DFT results

Q: What does EAM (force field) give for V [Im-3m]?
A: The unit cell volume is 27.82 Å³ and the number of atoms in the cell is 2.

Q: What does DFT (LDA) give for intermetallic RuIrGa$_2$ [Fm$\bar{3}$m, no. 225]?
A: The unit cell volume is 211.9 Å³ and the number of atoms in the cell is 16.

Task: estimate the SevenNet-0+D3(BJ) (machine-learned potential) result for ThOHBr [R$\bar{3}$m, no. 166].
Answer: unit cell volume (hexagonal axes) 421.1 Å³ and number of formula units Z 6

Q: What does PET-MAD-S 1.6 (machine-learned potential) give for intermetallic MgTiAuPd [F$\bar{4}$3m, no. 216]?
A: The unit cell volume is 263.1 Å³ and the number of atoms in the cell is 16.

Task: estimate the r²SCAN+SOC result for HgZnSSe [R3m, no. 160].
Answer: unit cell volume (hexagonal axes) 580.1 Å³, number of formula units Z 6 and volume per atom 24.17 Å³

Task: estimate the DFT (r2SCAN) result for intermetallic AgCu$_8$ [I4/mmm, no. 139].
Answer: unit cell volume (Z = 2) 218.2 Å³

Q: What does DFT-PBEsol give for intermetallic NiPdSn$_8$ [C222, no. 21]?
A: The unit cell volume is 457.7 Å³, the number of atoms in the cell is 20 and the volume per atom is 22.88 Å³.

Q: What does PET-MAD-S 1.6 (machine-learned potential) give for intermetallic BaZnCd$_6$ [P4/mmm, no. 123]?
A: The unit cell volume (8 atoms) is 204.6 Å³.